{"formula": "Co4Ga", "sg": "I4/m", "xc": "DFT (PBEsol)", "EPC constant λ for minority-spin electrons": 1.09, "minority-spin transport electron-phonon coupling constant": 1.15}
{"formula": "Zr5Ge3N", "sg": "P6_3/mcm", "xc": "r2SCAN meta-GGA", "EPC constant λ": 0.40, "percentage of the electron-phonon coupling constant λ from the three lowest branches [%]": 20, "SC transition temperature (Tc) [K]": 0.33, "anisotropic T_c [K]": 0.34, "McMillan superconducting critical temperature [K]": 0.38, "Tc (Allen-Dynes) [K]": 0.39}
{"formula": "MnP-type molybdenum monoarsenide", "sg": "Pnma", "xc": "r2SCAN meta-GGA", "EPC constant λ": 0.49, "percentage of the electron-phonon coupling constant λ from the three lowest branches [%]": 28, "SC transition temperature (Tc) [K]": 1.3, "anisotropic T_c [K]": 1.5, "McMillan superconducting critical temperature [K]": 1.4, "Tc (Allen-Dynes) [K]": 1.5}
{"formula": "Rh3Te8", "sg": "R-3", "xc": "r2SCAN meta-GGA", "EPC constant λ": 0.35, "percentage of the electron-phonon coupling constant λ from the three lowest branches [%]": 13, "SC transition temperature (Tc) [K]": 0.00, "anisotropic T_c [K]": 0.41, "γ (with electron-phonon mass enhancement) [mJ/(K² mol of formula units)]": 11, "density of states at the Fermi level for both spins [per eV per atom]": 0.31}